First-principles data

compound	space group	system	theory	ΔE_ads(H2O) at the r²SCAN level [eV]	ΔE_ads(NH3) at the r²SCAN level [eV]	ΔE_ad(H2O) − ΔE_ad(NH3) from DFT with r²SCAN [eV]
Os3Ir	P63/mmc	(0001) surface, slab: large	r2SCAN	-0.57	-1.18	0.62